DFT results

We ran PBE (five facets) on TiC (B1) evaluated at 0 on the C-richness scale and found that its area fraction of the dominant facets is 61.7 %, its average work function Φ_avg is 4.59 eV and its avg. surface stress is 1.50 N/m.